Calculated properties

[r²SCAN+rVV10] Ba2Sr(O2)3 [I4/mmm]: net magnetic moment = 0.00 μB per formula unit
[DFT (r2SCAN)] Cu2MnTe3 [Pmmn]: total magnetic moment per formula unit = 3.55 μB
[DFT-PBE] delafossite EuCuO2: magnetic moment per formula unit = 6.0 μB
[hybrid DFT (HSE06)] TmBiO3 [R-3] (remark: 4f moments left out): total magnetic moment per formula unit = 0.00 μB
[DFT (r2SCAN)] NaNb2O4 [F-43m]: total magnetic moment = 0.00 μB per formula unit
[r²SCAN+rVV10] Sn2SiS4 [P21]: total magnetic moment per formula unit = 0.00 μ_B
[DFT (LDA)] CoPdCu [P3m1] (remark: another spin order may be lower): net moment per formula unit = 1.92 μB
[AM05] Mn4Hg3Pd [Im-3m]: total magnetic moment per formula unit = 0.00 μB